DFT results

At the HSE06 hybrid DFT level, O$_{7}$Ra$_{2}$Ta$_{2}$ (Cmcm) shows a conventional cell volume of 671.4 Å³ and a number of formula units Z of 4.
At the DFT (PBEsol) level, Si$_{2}$Sn (P$\bar{3}$m1) shows a conventional cell volume (Z = 2) of 146.9 Å³.
At the r2SCAN+rVV10 level, K$_{3}$S$_{3}$SeTa (R3c) shows a unit cell volume (hexagonal axes) of 1413 Å³ and a number of atoms in the cell of 48.
At the r2SCAN meta-GGA level, InScSn (Cmcm) shows a cell volume V (12 atoms) of 278.3 Å³ and a volume per atom of 23.19 Å³.
According to PET-OMAD-S (machine-learned potential), Hf$_{2}$O (P$\bar{3}$m1) has a conventional cell volume of 45.00 Å³, a number of atoms in the cell of 3 and a volume per atom of 15.00 Å³.
At the r2SCAN meta-GGA level, Ag$_{2}$Ba$_{8}$Ge (Cm) shows a unit cell volume of 1083 Å³ and a number of atoms in the cell of 22.
According to PET-MAD-S 1.6 (machine-learned potential), Ge$_{2}$Si (Imm2) has a cell volume (12 atoms) of 262.5 Å³.
According to r2SCAN meta-GGA, SrPt2Au4 (I4/mmm) has a cell volume V (14 atoms) of 267.4 Å³ and a volume per atom of 19.10 Å³.
At the PET-OMAD-S (machine-learned potential) level, MoZr$_{7}$ (P4/mmm) shows a conventional cell volume of 166.4 Å³ and a number of formula units Z of 1.
At the MACE-MPA-0 (machine-learned potential) level, MgO$_{5}$Zn$_{4}$ (Imm2) shows a conventional cell volume of 247.4 Å³ and a number of formula units Z of 2.
At the r2SCAN+rVV10 level, Ga$_{3}$ITe$_{3}$ (Pnma) shows a unit cell volume (Z = 4) of 899.9 Å³ and a volume per atom of 32.14 Å³.
According to HSE06 hybrid DFT, B3P3N8 (C2) has a volume of the conventional unit cell (28 atoms) of 211.1 Å³.
According to DFT (PBEsol), 15R-SZn has a volume of the conventional unit cell (hexagonal axes) of 577.2 Å³, a number of formula units Z of 15 and a volume per atom of 19.24 Å³.
At the PET-OMAD-S (machine-learned potential) level, As$_{2}$NbSi$_{2}$Zr (P4mm) shows a cell volume (Z = 1) of 100.4 Å³.
According to GAM, CdIn$_{4}$La$_{4}$Mg$_{4}$Zn$_{3}$ (P$\bar{4}$3m) has a volume of the unit cell of 415.0 Å³, a number of formula units Z of 1 and a volume per atom of 25.94 Å³.
At the r2SCAN+rVV10 level, Cl$_{2}$GeS (Pnna) shows a unit cell volume of 429.0 Å³ and a number of atoms in the cell of 16.
According to AM05, MgNaSb (P4/nmm) has a volume of the unit cell (Z = 2) of 164.4 Å³.
At the r2SCAN meta-GGA level, Nb$_{4}$Ta$_{4}$Ti (I4/mmm) shows a unit-cell volume (Z = 2) of 322.6 Å³ and a volume per atom of 17.92 Å³.
At the r2SCAN+rVV10 level, Bi$_{2}$Hf$_{3}$S$_{12}$Sc$_{2}$ (P1) shows a conventional cell volume of 442.1 Å³, a number of atoms in the cell of 19 and a volume per atom of 23.27 Å³.
According to r2SCAN+U, BaFeO$_{3}$ (Cmcm) has a cell volume V of 269.6 Å³ and a number of formula units Z of 4.
According to r2SCAN+rVV10, InSbSc$_{2}$ (R$\bar{3}$m) has a volume of the conventional unit cell (hexagonal axes, 12 atoms) of 303.8 Å³ and a volume per atom of 25.32 Å³.
At the PET-OMat-S (machine-learned potential) level, Cd$_{2}$CuC$_{10}$N$_{4}$O$_{8}$H$_{14}$Cl$_{4}$ (P$\bar{1}$) shows a cell volume of 567.8 Å³, a number of formula units Z of 1 and a volume per atom of 13.20 Å³.
According to vdW-DF3-opt2, BiTeBr (P3m1) has a cell volume of 103.9 Å³, a number of atoms in the cell of 3 and a volume per atom of 34.62 Å³.
At the r2SCAN meta-GGA level, Ca$_{3}$In$_{3}$NiSi$_{2}$ (P$\bar{6}$2m) shows a volume of the unit cell (9 atoms) of 197.5 Å³ and a volume per atom of 21.95 Å³.